Simulation summary

We ran r²SCAN on MgSc$_{2}$SnO$_{6}$ [R3] and found that its ω$_{LO}$,max is 718 1/cm.
We ran r²SCAN+U and HSE06 on double perovskite La$_{2}$MnTiO$_{6}$ and found that its ω$_{LO}$,max is 666 1/cm.
When Ba3Co2RuO9 [Cm] is calculated with r²SCAN+U and HSE06, the ω$_{LO}$,max is 742 1/cm.
We ran r²SCAN on Al(SO$_{4}$)(OH) [C2/c] and found that its ω$_{LO}$,max is 3755 1/cm.
When Ca$_{4}$GeSe$_{5}$ [I4] is calculated with r²SCAN and r²SCAN+rVV10, the ω$_{LO}$,max is 259 1/cm.
When 3R-MoSeS [R3m] is calculated with r²SCAN and r²SCAN+rVV10, the ω$_{LO}$,max is 441 1/cm.
We ran r²SCAN+U and HSE06 on Bi$_{2}$NiGaO$_{6}$ [R3] and found that its ω$_{LO}$,max is 623 1/cm.
When mercury(I) monofluorophosphate [Ibam] is calculated with r²SCAN, the ω$_{LO}$,max is 1171 1/cm.
We ran PBEsol+U on β-chromium phosphate and found that its ω$_{LO}$,max is 1174 1/cm.
When B$_{4}$CO$_{4}$ [I$\bar{4}$] is calculated with r²SCAN, the ω$_{LO}$,max is 1320 1/cm.
We ran r²SCAN and r²SCAN+rVV10 on Ba5P2OS [Cmc21] and found that its ω$_{LO}$,max is 378 1/cm.
When rubidium hexaiodoplatinate [Fm$\bar{3}$m] is calculated with r²SCAN and r²SCAN+rVV10 (remark: has imaginary modes), the ω$_{LO}$,max is 184 1/cm.